| crystal | symmetry | case | functional | result |
|---|---|---|---|---|
| cubic Al₁₆Ir₇Ti₆ | Fm3̄m, no. 225 | - | r²SCAN | energy of formation -0.8 eV per atom |
| HgCdSi2P4 | I-4 | - | HSE06 | energy of formation -0.2 eV per atom |
| monoclinic Ba₂SiSe₄ | P2₁/m, no. 11 | - | HSE06 | computed band gap 3.2 eV |
| tetragonal OsAlO₄ | I4₁md, no. 109 | - | r²SCAN | shear modulus 116 GPa; Young's modulus 301 GPa |
| kesterite Cu2ZnGeS4 | I-4 | - | r²SCAN | cohesive energy 3.69 eV per atom |
| Ge3As2Te6 | R-3m | - | GW (G0W0@HSE06) | computed band gap 0.4 eV |
| hexagonal GaS | P6̄m2, no. 187 | point defect N_S, most favourable growth environment for this defect, position 2i, (x, y, z) = (2/3, 1/3, 0.15) | r2SCAN+rVV10 with HSE06 band edges | formation energy with Fermi level in mid gap 1.48 eV |
| orthorhombic Pb₃Ge₅ | Pmm2, no. 25 | - | SCAN | density of states within about 0.2 eV of the Fermi level 0.151 states/eV per atom |